Computed values

the learned potential PET-MAD predicts that Y2RuGe (space group Fm-3m) has a MLIP energy of the lowest competing structure found relative to the crystal (both relaxed with the same MLIP) of -114 meV/atom.